Simulation summary

Compound & Symmetry & System & Theory & Remark & Result \\
\hline
NiGeO3 & Pnma & - & r²SCAN+U & - & largest atom-resolved magnetic moment 1.70 Bohr magnetons; magnetisation μ0M 0.00 T; ferromagnetic stabilization energy relative to the lowest competing magnetic order -5 meV per magnetic atom \\
La2Pt3Al4Si & P-4m2, No. 115 & - & r²SCAN & - & ρλ figure of merit along the worst transport axis 54.8 ×10⁻¹⁶ Ω m² \\
B2 NiMn & Pm-3m, No. 221 & +0.8% uniaxial strain along [110] & HSE & - & frequency of the lowest Γ-point optical mode (negative values denote imaginary frequencies) 250.3 cm-1 \\
Bi2PdAuO6 & P21/c & - & r²SCAN shifted to the HSE06 gap & - & long-wavelength limit of the optical refractive index n∞ 3.04; clamped-ion dielectric permittivity ε(∞) 9.24; RI at 589 nm 3.09; static electronic birefringence 0.661; Δn at 589 nm 0.360; photon energy at which the direct absorption coefficient reaches 1 μm⁻¹ 1.43 eV \\
Zr2Co3Al & P6_3/mmc, No. 194 & - & r²SCAN & - & elastic modulus c11 254 GPa; elastic modulus c12 71.9 GPa; elastic modulus c13 84.4 GPa; elastic modulus c33 216 GPa; elastic modulus c44 25.3 GPa \\
CuScAl4O8 & R3m & - & TM & - & electron band mass 0.47 m0 \\
P2/c MgWO4(010) on R-3c Al2O3(01-12) & - & - & r²SCAN+rVV10 & - & ideal work of separation (W_sep) 1.82 J/m²; shortest film–substrate distance 1.94 Å; interface dipole (ID) -1.26 eV \\
LaRhSi & Pnma, No. 62 & - & r²SCAN & - & zz component of the La electric-field-gradient tensor in its principal axis system -12.2 ×10²¹ V/m²; (Vxx − Vyy)/Vzz at the La site 0.52; magnitude of e²qQ/h at the La site 60.6 MHz; maximum lanthanum nuclear quadrupole resonance (NQR) frequency 12.6 MHz; zz component of the Rh electric-field-gradient tensor in its principal axis system -4.18 ×10²¹ V/m²; (Vxx − Vyy)/Vzz at the Rh site 0.90 \\
Bi2NiTeO8 & Cmmm, No. 65 & - & r²SCAN+U & - & 6s orbital population per Bi atom (occupied states) 1.5; Bi 6s-band center vs. EF (occupied states) -8.99 eV; 6p orbital population per Bi atom (occupied states) 1.1; Bi 6p-band center vs. EF (occupied states) -5.35 eV; 3d orbital population per Ni atom (occupied states) 8.2; Ni 3d-band center vs. EF (occupied states) -3.82 eV \\
HfMnNiAl5 & I4mm & - & r²SCAN & metallic, and in good metals electrons carry most of the heat & Pugh's ratio B/G 1.70; speed of longitudinal sound waves 5.91 km s⁻¹; transverse elastic wave velocity vt 3.39 km s⁻¹; average acoustic velocity 3.77 km s⁻¹; Debye temperature 457 K; minimal lattice thermal conductivity (k_min) 1.2 W/(m K) \\
delafossite AgAlO2 & R-3m & -0.8% biaxial strain in the (0001) plane & OFR2 & - & ΔE vs. the undeformed cell 1.805 meV atom⁻¹; average in-plane stress (σxx + σyy)/2 (tensile > 0) -3.110 GPa \\
AgCd2AlS4 & I-42m, No. 121 & Cd_Al & r²SCAN with HSE06 band edges & further charges may be stable & (0/1-) thermodynamic transition level above the valence band edge 0.64 eV; (0/1-) thermodynamic transition level below the conduction band edge 1.83 eV \\